{"formula": "cubic K2SiF6", "sg": "Fm-3m, No. 225", "xc": "DFT (PBEsol)", "unit-cell volume [Å³]": 525.9, "number of formula units Z": 4}
{"formula": "Sr2SnWO6", "sg": "R-3, No. 148", "xc": "r2SCAN meta-GGA", "volume of the unit cell (hexagonal axes) [Å³]": 3370, "number of formula units Z": 24}
{"formula": "LaSc2N", "sg": "R-3m, No. 166", "xc": "r2SCAN meta-GGA", "cell volume V (hexagonal axes, 12 atoms) [Å³]": 248.8}
{"formula": "NaC", "sg": "Immm, No. 71", "xc": "r2SCAN meta-GGA", "unit cell volume (Z = 4) [Å³]": 140.7, "volume per atom [Å³]": 17.59}